Task: estimate the mBEEF result for Li3NiO2 (P42/mnm) (remark: another spin order may be lower).
Answer: magnetic moment 1.00 μB per formula unit

Task: estimate the r2SCAN result for layered antiperovskite Li₇O₂Br₃.
Answer: magnetic moment 0.00 μB per formula unit

Q: What does r2SCAN give for AlInFe₂Ag₄O₈ (C2/m, no. 12)?
A: The magnetic moment is 0.00 μB per formula unit.

Task: estimate the r²SCAN+U result for rubidium iron tetrafluoride (P4/mbm, no. 127).
Answer: magnetic moment 0.00 μB per formula unit

Task: estimate the HSE06 result for TiSe₂O₆ (Pa-3, no. 205).
Answer: magnetic moment 0.00 μB per formula unit

Task: estimate the r2SCAN result for Sc₄Si₃ (C2/c, no. 15) (remark: the magnetic order is undecided).
Answer: magnetic moment 1.00 μB per formula unit

Q: What does PBEsol give for Ru₃BaO₆ (R3m, no. 160) (remark: doubtful: the cell's symmetry or starting geometry may have kept it from a lower structure; another spin order may be lower)?
A: The magnetic moment is 0.86 μB per formula unit.

Task: estimate the r2SCAN result for VTiCrSe₄ (Cm, no. 8).
Answer: magnetic moment 0.00 μB per formula unit